First-principles data

compound & space group & system & theory & result \\
\hline
orthorhombic EuPdCd(001) surface & Pnma, orthorhombic & Cd-terminated, with Pd beneath & r²SCAN & Eu magnetic moment (topmost sites, within atomic spheres) 6.85 μ_B \\
B19 TiAu(100) surface & - & TiAu-terminated, with TiAu beneath & r²SCAN & Ti magnetic moment (topmost sites, within atomic spheres) 1.13 μ_B \\
orthorhombic Gd2Ni2In(001) surface & Cmmm, orthorhombic & terminated by a half-occupied layer of Gd, with Ni2In beneath & r²SCAN & Gd magnetic moment (topmost sites, within atomic spheres) 7.09 μ_B \\
AgAuF5 & P-1 & (01-1) surface, ending in F over F and AgAuF & r²SCAN & Ag magnetic moment (topmost sites, within atomic spheres) 0.37 μ_B \\
rhombohedral Mn4Co3(3-2-12) surface & R-3, rhombohedral & Mn4Co3-terminated, with Mn4Co3 beneath & r²SCAN & Co magnetic moment (topmost sites, within atomic spheres) 1.78 μ_B \\
BiMnVO5 & P-1 & (100) surface, ending in BiO over O & r²SCAN+U & Mn magnetic moment (topmost sites, within atomic spheres) 4.10 μ_B \\
cubic Lu2Ru2O7(110) surface & Fd-3m, cubic & terminated by a half-occupied layer of O, with a half-occupied layer of LuRu, a half-occupied layer of O and LuRuO3 beneath & r²SCAN & Ru magnetic moment (topmost sites, within atomic spheres) 1.08 μ_B \\
tetragonal Ba3Sc2Cr2As2O5(103) surface & I4/mmm, tetragonal & terminated by a half-occupied layer of Ba, with As beneath & r²SCAN & Cr magnetic moment (topmost sites, within atomic spheres) 3.05 μ_B \\
tetragonal FeSb2O6(100) surface & P42/mnm, tetragonal & terminated by 3 O, with FeSb2 beneath & r²SCAN & Fe magnetic moment (topmost sites, within atomic spheres) 3.61 μ_B \\
tetragonal MnCo2Al3(103) surface & P4/mmm, tetragonal & MnCo2Al3-terminated, with MnCo2Al3 beneath & r²SCAN & Co magnetic moment (topmost sites, within atomic spheres) 1.04 μ_B; Mn magnetic moment (topmost sites, within atomic spheres) 3.73 μ_B \\
Pu2Pt2In & P4/mbm & (201) surface, ending in Pt over Pu & r²SCAN & Pu magnetic moment (topmost sites, within atomic spheres) 4.93 μ_B \\
monoclinic La3AlCrS7(001) surface & P21, monoclinic & S-terminated, with S and La beneath & r²SCAN & Cr magnetic moment (topmost sites, within atomic spheres) 3.23 μ_B \\